Calculations on tetragonal BeCdO₂ (I4̄2d, tetragonal) with r2SCAN+rVV10 yield a volume of 10.2 A^3/atom.